Simulation summary

Within r²SCAN, Ce₂Rh₂Ga [C2/c] is found to have a magnetic moment of 1.68 μB per formula unit.

Within r²SCAN, SrCrTiO₆ [I4/mmm] (remark: the magnetic order is undecided) is found to have a magnetic moment of 0.02 μB/formula unit.